MgAl6O10 (space group Cm) by HSE06 -> calculated SOC-corrected band gap 4.70 eV
CaMgPt2Si2 (space group P-3m1) by r²SCAN -> calculated SOC-corrected band gap 0.00 eV
CuAuTe2 (space group C2/m) by r2SCAN+rVV10 -> calculated SOC-corrected band gap 0.00 eV
Y4HfAs5 (space group I4/m) by r²SCAN -> calculated SOC-corrected band gap 0.00 eV
Ba3AgBi6Se13 (space group P21/m) by r2SCAN+rVV10 -> calculated SOC-corrected band gap 0.00 eV
Ni12IrCu3 (space group P4/mmm) by r²SCAN -> calculated SOC-corrected band gap 0.00 eV
Y2Pd3Au4 (space group C2/m) by r²SCAN -> calculated SOC-corrected band gap 0.00 eV
Pr8BiV4O20(AsO4)3 (space group I-42m) by HSE06 (remark: 4f levels left out) -> calculated SOC-corrected band gap 3.77 eV
Sc4Co2IrCu (space group R-3m) by r²SCAN -> calculated SOC-corrected band gap 0.00 eV
CuAuSn2Se4 (space group Fmm2) by r2SCAN+rVV10 -> calculated SOC-corrected band gap 0.00 eV
Sc8SnS4 (space group I4/m) by r²SCAN -> calculated SOC-corrected band gap 0.00 eV
Y6CoBi2 (space group Imm2) by r2SCAN+rVV10 -> calculated SOC-corrected band gap 0.00 eV
La5Ru2Au2 (space group Cmce) by r²SCAN -> calculated SOC-corrected band gap 0.00 eV
Ti4SbPN2 (space group P-6m2) by r²SCAN -> calculated SOC-corrected band gap 0.00 eV
TbPtGe2 (space group Immm) by r²SCAN (remark: 4f levels left out) -> calculated SOC-corrected band gap 0.00 eV
SrLaNi2Sb2 (space group P-3m1) by r²SCAN -> calculated SOC-corrected band gap 0.00 eV
Cm3Re2O10 (space group C2/m) by r²SCAN -> calculated SOC-corrected band gap 0.36 eV
MgTaBiO6 (space group P42/mnm), randomly substituted solid solution by HSE06 -> calculated SOC-corrected band gap 2.38 eV, calculated band-gap bowing 1.69 eV
Sc4Ir2Au (space group R-3m) by r²SCAN -> calculated SOC-corrected band gap 0.00 eV
Ta6Mn7 (space group R-3m) by r²SCAN -> calculated SOC-corrected band gap 0.00 eV
AgMgSnSe4 (space group Imma) by HSE06 -> calculated SOC-corrected band gap 0.00 eV
La4CoBi2 (space group I4/mmm) by r2SCAN+rVV10 -> calculated SOC-corrected band gap 0.00 eV
Au2BiAs (space group R-3m) by r²SCAN -> calculated SOC-corrected band gap 0.00 eV
Y4SnPS2 (space group P2/m) by r²SCAN -> calculated SOC-corrected band gap 0.00 eV
Sr2Mn2CmO7 (space group I4mm) by r2SCAN+U -> calculated SOC-corrected band gap 0.00 eV
In1.5Ga0.5O3 (space group R-3c), randomly substituted solid solution by HSE06 -> calculated SOC-corrected band gap 2.93 eV, calculated minimum vertical gap between the valence and conduction bands 3.10 eV, calculated band-gap bowing 1.48 eV
Ag2SbCl8 (space group C2/m) by r2SCAN+rVV10 -> calculated SOC-corrected band gap 0.00 eV
Hf6CoZn5 (space group Immm) by r²SCAN -> calculated SOC-corrected band gap 0.00 eV
YTaC2 (space group R-3m) by HSE06 -> calculated SOC-corrected band gap 0.00 eV
Tl4CdU3O12 (space group Im-3m) by HSE06 -> calculated SOC-corrected band gap 2.61 eV
Sr2Au4Zn3Ga (space group P-4m2) by r²SCAN -> calculated SOC-corrected band gap 0.00 eV
La3Mg2Au3Al (space group Amm2) by r²SCAN -> calculated SOC-corrected band gap 0.00 eV